Calculated properties

According to PBEsol, Y3PtAl3Sn2 (P-62m) has a room-temperature resistivity of 56 uOhm cm.
According to r²SCAN+rVV10, KNaO (Cmmm) (remark: doubtful: it includes the strain energy of another functional's geometry) has a formation energy referenced to the P42/mnm phases of K2O and Na2O of 15.10 meV/atom.